{"compound": "CuFeSb", "space_group": "P4/nmm", "system": "(100) face, 9.6 Å thick film", "method": "r2SCAN", "DOS near E_F (about ±0.2 eV) [states/eV per atom]": 0.365, "spin polarization around the Fermi energy [%]": -22.01, "highest spin magnetic moment among all atomic sites [μB]": 3.027}
{"compound": "GaTa2V2Se8", "space_group": "Imm2", "method": "r2SCAN", "θ_CW [K]": -442}
{"compound": "tetragonal BaMoO4(112) on a hexagonal MnTe(0001) substrate", "method": "r2SCAN+rVV10", "work of separation W_sep [J m⁻²]": 0.36, "d_min (film–substrate) [Å]": 2.01, "interfacial dipole energy [eV]": -1.04}
{"compound": "Sr2MgAu4Zn3", "space_group": "P-4m2", "method": "r2SCAN", "reflectivity at 450 nm [%]": 70, "reflectivity at 550 nm [%]": 75, "reflectivity at 633 nm [%]": 71, "reflectivity at 650 nm [%]": 72}
{"compound": "Mg2Au5", "space_group": "C2/c", "method": "r2SCAN", "plasma frequency [eV]": 6.25, "Fermi-surface rms average of v_F [×10⁵ m/s]": 10.1, "product of resistivity and mean free path [×10⁻¹⁶ Ω m²]": 13.3, "smallest intraband plasma frequency [eV]": 5.70, "plasma frequency along the direction where it is highest [eV]": 6.54, "resistivity × MFP along the best axis [×10⁻¹⁶ Ω m²]": 12.2}
{"compound": "ScRh4Al3", "space_group": "P4/mmm", "method": "r2SCAN", "ρλ along the worst axis [×10⁻¹⁶ Ω m²]": 21.3}
{"compound": "ZrWCoSi2", "space_group": "I-4m2", "method": "MACE-MPA-0 (machine-learned potential)", "C44 [GPa]": 47.78, "Hill-averaged Poisson ratio": 0.403}
{"compound": "BaAlF5", "space_group": "P212121", "system": "(100) face, terminated by F over F, F and F, from the bulk band edges", "method": "r2SCAN", "surface IP [eV]": 9.4}
{"compound": "Ba2Ir2S5", "space_group": "Pca21", "method": "r2SCAN", "heat of formation [eV atom⁻¹]": -1.3}
{"compound": "WO(SO4)2", "space_group": "P21/c", "system": "(100) face, terminated by O over O, from the bulk band edges", "method": "HSE06", "CBM depth below vacuum [eV]": 4.9}
{"compound": "Mo3Co3Ni2", "space_group": "Pmm2", "method": "SevenNet-l3i5 (machine-learned potential)", "heat of formation [eV atom⁻¹]": 0.1}
{"compound": "Ti2NbMn2", "space_group": "Cmcm", "method": "r2SCAN", "plasma frequency [eV]": 3.99, "Fermi-surface rms average of v_F [×10⁵ m/s]": 4.05, "product of resistivity and mean free path [×10⁻¹⁶ Ω m²]": 13.4, "smallest intraband plasma frequency [eV]": 2.66, "plasma frequency along the direction where it is highest [eV]": 4.69, "resistivity × MFP along the best axis [×10⁻¹⁶ Ω m²]": 9.09}
{"compound": "Ag2Te2O5", "space_group": "Ima2", "method": "HSE06", "theoretical smallest direct gap [eV]": 3.39, "bandgap calculated with spin–orbit coupling (SOC) [eV]": 3.08, "theoretical min. direct gap (incl. SOC) [eV]": 3.33}
{"compound": "BiMn2PtO8", "space_group": "Cmmm", "method": "HSE06", "theoretical VBM–CBM gap [eV]": 0.0}
{"compound": "RhPd", "space_group": "I41/amd", "system": "+3% uniaxial strain along [001]", "method": "PBEsol+DMFT", "largest persistent d-electron local moment in the paramagnet [μB]": 0.272, "maximum instantaneous local moment of a d shell [μB]": 1.318, "quasiparticle mass enhancement": 1.309}
{"compound": "PuH2I3", "space_group": "P-1", "method": "r2SCAN+rVV10", "m_h* (2° from a) [m₀]": 13, "hole effective mass m_h* at 15° from the b* axis [m₀]": 24}
{"compound": "Co3(AsO4)2", "space_group": "R-3m", "method": "r2SCAN+U", "D_calc [g/cm³]": 5.37, "energy above the convex hull of competing phases [meV per atom]": 29, "expt.": "Co3(AsO4)2 (P21/c): density = 5.2 g/cm³ (single crystal, X-ray density, X-ray diffraction)"}
{"compound": "a-Si2N2O", "system": "Mg_i center, avg. over sites", "method": "HSE06", "remark": "this method failed its lab check in oxides; a learned potential made the glass; only 2 of 6 sites gave a value", "effective electron–electron correlation energy U (charge state +1) [eV]": 0.55}
{"compound": "AuInTe2", "space_group": "I-42m", "system": "for T = 300 K", "method": "r2SCAN+rVV10", "3rd-order/2nd-order force ratio in percent for thermal displacements with classical statistics": 23, "four-phonon percentage of the total scattering rate of heat-carrying phonons": 16, "coherence contribution to lattice thermal conductivity in percent": 6}
{"compound": "C6H6CdN4O4", "space_group": "P-1", "system": "free carriers (electrons)", "method": "r2SCAN + SOC", "remark": "The electrons are so heavy that they may hop rather than move in bands, which the calculation assumes", "thermoelectric power (TEP) at 900 K with doping of 1e+18 per cubic centimetre [uV/K]": -762, "thermoelectric power (TEP) at 900 K with doping of 1e+19 per cubic centimetre [uV/K]": -564, "thermoelectric power (TEP) at 900 K with doping of 1e+20 per cubic centimetre [uV/K]": -365, "thermoelectric power (TEP) at 900 K with doping of 1e+21 per cubic centimetre [uV/K]": -167}
{"compound": "Al2SnO4", "space_group": "Ama2", "system": "for T = 300 K", "method": "r2SCAN", "median mean free path (MFP) of heat-conducting phonons [nm]": 29, "median heat-carrier speed [km/s]": 2.8, "median τ of heat-carrying phonons [ps]": 10}
{"compound": "C32H22Cd2N6O14", "space_group": "P-1", "method": "r2SCAN+rVV10", "heat of formation [eV atom⁻¹]": -0.3}
{"compound": "Zr3GeN2", "space_group": "P63/mmc", "method": "r2SCAN", "D_calc [g/cm³]": 7.14, "energy above the convex hull of competing phases [meV per atom]": 102, "cohesive energy [eV atom⁻¹]": 6.57, "DOS at the Fermi level [per eV per atom]": 0.31}
{"compound": "AgC2O2", "space_group": "P21/c", "method": "r2SCAN + SOC", "thermoelectric power of the undoped crystal at 900 K [uV/K]": -736}